Calculated properties

According to r2SCAN, monoclinic Co2MgO3 in C2/m has a mean distance from the Co site to its 6 nearest neighbours of 2.125 Å.